{"compound": "LaCo3O6", "space_group": "#12", "method": "HSE06 hybrid DFT", "calculated minimum direct energy gap [eV]": 4.17, "calculated energy gap including spin-orbit interaction [eV]": 4.12}
{"compound": "K2Fe(SO4)F3", "space_group": "#60", "method": "HSE06 hybrid DFT", "calculated minimum direct energy gap [eV]": 4.08}
{"compound": "bismuth oxide (Bi2O3)", "space_group": "#143", "method": "r2SCAN meta-GGA", "calculated minimum direct energy gap [eV]": 2.76, "measured": "Bi2O3 (β, tetragonal, P-421c): band gap = 2.58 eV"}
{"compound": "InAlO3", "space_group": "#12", "method": "HSE06 hybrid DFT", "calculated minimum direct energy gap [eV]": 4.47, "calculated energy gap including spin-orbit interaction [eV]": 4.34, "ρ_calc [g cm⁻³]": 5.36, "energy relative to the most stable decomposition products [meV atom⁻¹]": 33}
{"compound": "Na2SbBr5", "space_group": "#5", "method": "HSE06 hybrid DFT", "calculated minimum direct energy gap [eV]": 2.03, "calculated energy gap including spin-orbit interaction [eV]": 1.92, "calculated min. direct gap (incl. SOC) [eV]": 1.97}
{"compound": "NaAlSe2", "space_group": "#15", "method": "HSE06 hybrid DFT", "calculated minimum direct energy gap [eV]": 3.35, "calculated energy gap including spin-orbit interaction [eV]": 3.35}
{"compound": "MnIn(BF4)2", "space_group": "#164", "method": "HSE06 hybrid DFT", "calculated minimum direct energy gap [eV]": 1.34}
{"compound": "layered monoclinic germanium disulfide", "system": "geometry optimized at the r²SCAN+rVV10 level", "method": "G₀W₀@r²SCAN", "calculated minimum direct energy gap [eV]": 4.10}
{"compound": "Cs2Hf(BO3)2", "space_group": "#166", "method": "HSE06 hybrid DFT", "calculated minimum direct energy gap [eV]": 5.71, "calculated energy gap including spin-orbit interaction [eV]": 5.71, "calculated min. direct gap (incl. SOC) [eV]": 5.71}
{"compound": "Tm5(BO3)2F9", "space_group": "#15", "method": "HSE06 hybrid DFT", "remark": "4f levels left out", "calculated minimum direct energy gap [eV]": 8.14}
{"compound": "C11H8BrNO3", "space_group": "#2", "method": "r²SCAN+rVV10", "calculated minimum direct energy gap [eV]": 1.58}
{"compound": "SrLaNbVO6", "space_group": "Pc", "method": "r²SCAN+U", "calculated minimum direct energy gap [eV]": 1.21, "calculated energy gap including spin-orbit interaction [eV]": 0.97}
{"compound": "Rb2NaNbOF5", "space_group": "#107", "method": "HSE06 hybrid DFT", "calculated minimum direct energy gap [eV]": 3.27}
{"compound": "Ba2In2Se5", "space_group": "#61", "method": "rVV10", "calculated minimum direct energy gap [eV]": 1.14}
{"compound": "ReTeS", "space_group": "#216", "method": "HSE06 hybrid DFT", "calculated minimum direct energy gap [eV]": 1.16}
{"compound": "ordered CdSn0.5Si0.5P2", "space_group": "#82", "method": "GW (G₀W₀@r²SCAN)", "calculated minimum direct energy gap [eV]": 1.96, "QP renormalization factor Z_VBM": 0.76, "Z_CBM": 0.78, "calculated energy gap including spin-orbit interaction [eV]": 1.95, "calculated min. direct gap (incl. SOC) [eV]": 1.95}
{"compound": "CdBe2Se3", "space_group": "#43", "method": "HSE06 hybrid DFT", "calculated minimum direct energy gap [eV]": 3.38}
{"compound": "ordered MnI2.5Br0.5", "space_group": "#6", "method": "HSE06 hybrid DFT", "calculated minimum direct energy gap [eV]": 0.40}
{"compound": "melilite-type Ca2ZnGe2O7", "method": "HSE06 hybrid DFT", "calculated minimum direct energy gap [eV]": 4.91, "calculated energy gap including spin-orbit interaction [eV]": 4.91}
{"compound": "Bi2Te2O7", "space_group": "#12", "method": "HSE06 hybrid DFT", "calculated minimum direct energy gap [eV]": 4.17}
{"compound": "Rb2UHfS6", "space_group": "R-3m", "method": "r²SCAN+rVV10", "calculated minimum direct energy gap [eV]": 0.45, "calculated energy gap including spin-orbit interaction [eV]": 0.24}
{"compound": "ZnCoSi2O6", "space_group": "#15", "method": "HSE06 hybrid DFT", "calculated minimum direct energy gap [eV]": 4.71, "ρ_calc [g cm⁻³]": 4.10, "energy relative to the most stable decomposition products [meV atom⁻¹]": 26}
{"compound": "ordered Mg0.75Cd0.25CO3", "space_group": "#155", "method": "HSE06 hybrid DFT", "calculated minimum direct energy gap [eV]": 5.87, "calculated energy gap including spin-orbit interaction [eV]": 5.79}
{"compound": "Ba2ZnSc(BO3)3", "space_group": "#2", "method": "HSE06 hybrid DFT", "calculated minimum direct energy gap [eV]": 6.04, "calculated energy gap including spin-orbit interaction [eV]": 6.00}
{"compound": "K2CeTbTe4", "space_group": "#10", "method": "HSE06 hybrid DFT", "remark": "4f levels left out", "calculated minimum direct energy gap [eV]": 2.04}
{"compound": "CoTa2F12", "space_group": "P-1", "method": "HSE06 hybrid DFT", "calculated minimum direct energy gap [eV]": 5.16, "calculated energy gap including spin-orbit interaction [eV]": 5.07}
{"compound": "ordered Rb0.5K0.5Cl", "space_group": "#166", "method": "HSE06 hybrid DFT", "calculated minimum direct energy gap [eV]": 6.45, "calculated energy gap including spin-orbit interaction [eV]": 6.41}
{"compound": "K2Cd2SnTe4", "space_group": "#12", "method": "HSE06 hybrid DFT", "calculated minimum direct energy gap [eV]": 1.73, "calculated energy gap including spin-orbit interaction [eV]": 1.43, "calculated min. direct gap (incl. SOC) [eV]": 1.69}
{"compound": "MgMnScO4", "space_group": "#78", "method": "r²SCAN+U", "calculated minimum direct energy gap [eV]": 2.14}
{"compound": "Rb3Br2Cl", "space_group": "#139", "method": "HSE06 hybrid DFT", "calculated minimum direct energy gap [eV]": 5.64, "calculated energy gap including spin-orbit interaction [eV]": 5.47}
{"compound": "Fe3TiV2(PO4)6", "space_group": "P1", "method": "HSE06 hybrid DFT", "calculated minimum direct energy gap [eV]": 1.18}
{"compound": "Cu2VO3(AsO4)", "space_group": "#8", "method": "HSE06 hybrid DFT", "calculated minimum direct energy gap [eV]": 3.63}